DFT results

formula  symmetry  experimental value  functional  result
GST124  R3m, No. 160  GeSb2Te4 (stable, layered, R-3m): density = 6.467 g/cm³ (calculated from lattice parameters)  r2SCAN+rVV10  shear modulus 21.8 GPa; E-modulus 53.5 GPa; Poisson coefficient 0.23; D_calc 6.30 g/cm^3; K 29.8 GPa; universal anisotropy 1.8
Na₂Al₂SnAs₄  P4̄2₁m, No. 113  -  r2SCAN+rVV10  shear modulus 29 GPa; E-modulus 73 GPa
Y4CPSe2  P2/m  -  r2SCAN  shear modulus 64.7 GPa; E-modulus 158 GPa; Poisson coefficient 0.22; D_calc 5.28 g/cm^3; K 92.9 GPa; universal anisotropy 0.29
ErRhGa  Pnma, No. 62  -  r2SCAN  shear modulus 32.3 GPa; E-modulus 89.2 GPa; Poisson coefficient 0.38; D_calc 10.3 g/cm^3; K 123 GPa; universal anisotropy 1.4
TaRh₄In₃  P4/mmm, No. 123  -  r2SCAN  shear modulus 64.1 GPa; E-modulus 171 GPa; Poisson coefficient 0.33; D_calc 11.9 g/cm^3; K 170 GPa; universal anisotropy 0.44
Ag₃CuS₂  P1, No. 1  Ag3CuS2 (jalpaite, I41/amd): density = 6.82 g/cm³  r2SCAN  shear modulus 8.2 GPa; E-modulus 23.0 GPa; Poisson coefficient 0.40; D_calc 5.98 g/cm^3; K 20.5 GPa; universal anisotropy 6.8
sulvanite-type copper vanadium telluride  -  -  r2SCAN+rVV10  shear modulus 22 GPa; E-modulus 56 GPa
V₂NiRh₃  Cmmm, No. 65  -  r2SCAN  shear modulus 120 GPa; E-modulus 310 GPa; Poisson coefficient 0.29; D_calc 10 g/cm^3; K 245 GPa; universal anisotropy 0.53
MgMn₄S₅  I4/mmm, No. 139  -  r2SCAN  shear modulus 49 GPa; E-modulus 124 GPa
Sn₈W₈O₃₃  P1, No. 1  -  r2SCAN+U  shear modulus 43 GPa; E-modulus 109 GPa
Ti₂CuZn₆  Cmmm, No. 65  -  r2SCAN  shear modulus 54.0 GPa; E-modulus 138 GPa; Poisson coefficient 0.28; D_calc 6.97 g/cm^3; K 106 GPa; universal anisotropy 0.47
Li₂InBi  Fm3̄m, No. 225  -  r2SCAN+rVV10  shear modulus 24 GPa; E-modulus 58 GPa
Ba₂CuN₂  I4/mmm, No. 139  -  r2SCAN  shear modulus 26.0 GPa; E-modulus 68.7 GPa; Poisson coefficient 0.32; D_calc 5.66 g/cm^3; K 62.9 GPa; universal anisotropy 0.71
HfTaZnGa4Ge  Pmm2  -  r2SCAN  shear modulus 92 GPa; E-modulus 223 GPa
CoNi₉Ga₂  P4/mmm, No. 123  -  r2SCAN  shear modulus 98.7 GPa; E-modulus 256 GPa; Poisson coefficient 0.29; D_calc 9.20 g/cm^3; K 208 GPa; universal anisotropy 0.94
Sc₄AgAl₁₂  Im3̄m, No. 229  -  r2SCAN  shear modulus 56.9 GPa; E-modulus 141 GPa; Poisson coefficient 0.24; D_calc 3.40 g/cm^3; K 91.5 GPa; universal anisotropy 0.00
TaW₃  Cmcm, No. 63  -  r2SCAN  shear modulus 132 GPa; E-modulus 344 GPa
Sr₅Ir₄As₄Br₂F₄  I4/mmm, No. 139  -  r2SCAN  shear modulus 36 GPa; E-modulus 89 GPa
CsDy2Ag3Te5  Cmcm  -  r2SCAN+rVV10  shear modulus 19.8 GPa; E-modulus 50.8 GPa; Poisson coefficient 0.28; D_calc 6.97 g/cm^3; K 38.7 GPa; universal anisotropy 0.28
alpha-Sr₂VO₄  I4/mmm, No. 139  -  r2SCAN+U  shear modulus 74 GPa; E-modulus 186 GPa
NiPt  Pm, No. 6  -  r2SCAN  shear modulus 86 GPa; E-modulus 228 GPa
Ba₃BiSb  P2₁/c, No. 14  -  r2SCAN+rVV10  shear modulus 10.6 GPa; E-modulus 27.6 GPa; Poisson coefficient 0.30; D_calc 5.47 g/cm^3; K 20.2 GPa; universal anisotropy 3.3
ordered W₀.₅Mo₀.₅B  I4₁md, No. 109  -  r2SCAN  shear modulus 219 GPa; E-modulus 543 GPa; Poisson coefficient 0.24; D_calc 12.1 g/cm^3; K 344 GPa; universal anisotropy 0.10
HfZr₂Pd₄As₄  Pm, No. 6  -  r2SCAN  shear modulus 55.8 GPa; E-modulus 147 GPa; Poisson coefficient 0.32; D_calc 9.04 g/cm^3; K 133 GPa; universal anisotropy 0.21